Calculated properties

Formula	Space group	Theory	Unscreened free-carrier plasma energy ħω_p [eV]	Minimum unscreened plasma energy over polarizations [eV]	Energy of the lowest-lying plasmon [eV]	Optical transparency window width ΔE above the plasmon [eV]	Plasmonic figure of merit −ε′/ε″ at 633 nm	Fraction of incident sunlight absorbed by an opaque specimen [%]
BaCu2Ga	P63/mmc	DFT-r2SCAN	5.10	2.10	3.04	0.00	0.45	39